Task: estimate the r²SCAN result for Rb2SrHfO4 [I-4].
Answer: static dielectric constant 9.5

Task: estimate the HSE06 result for trigonal B$_2$NaO$_6$Ta [P$\bar{3}$].
Answer: static dielectric constant 7.6

As measured, unstrained B3BiO6 (α, C2) has a static permittivity of 12 (single crystal, 298 K, eps11 component, constant stress, impedance method).
Task: estimate the PBE result for α-B$_3$BiO$_6$ (-2.4% axial strain in the [001] direction) (remark: doubtful: it relaxed to a cell whose proportions differ from the given one's by over 8%).
Answer: static dielectric constant 8.3

Q: What does r²SCAN+rVV10 give for orthorhombic As$_2$BeK$_2$Zn [Pmmn]?
A: The static dielectric constant is 9.8.

Task: estimate the r²SCAN result for In3AlP4 [P-43m] (+1.2% biaxial strain in the (001) plane).
Answer: static dielectric constant 11.9

Q: What does r²SCAN+rVV10 give for monoclinic ClInTe [C2/m]?
A: The static dielectric constant is 11.3.

Q: What does r²SCAN give for monoclinic C$_2$CdN$_2$S$_2$ [P2$_1$/c]?
A: The static dielectric constant is 9.5.

Q: What does r²SCAN+D3(BJ)-ATM give for rhombohedral AlCuO$_6$Ti$_2$ [R3] (remark: doubtful)?
A: The static dielectric constant is 25.8.

As measured, SZn (F-43m) has a static permittivity of 8 (sphalerite).
Task: estimate the PBE result for zinc-blende SZn [F$\bar{4}$3m].
Answer: static dielectric constant 9.4

Task: estimate the r²SCAN+rVV10 result for orthorhombic Rb$_2$Se$_3$Ti [Cmcm].
Answer: static dielectric constant 11.8

Q: What does r²SCAN+rVV10 give for monoclinic Mo$_2$O$_{11}$V$_2$ [C2]?
A: The static dielectric constant is 41.5.

Q: What does r²SCAN give for Cs3NbF8 [I-42m]?
A: The static dielectric constant is 8.2.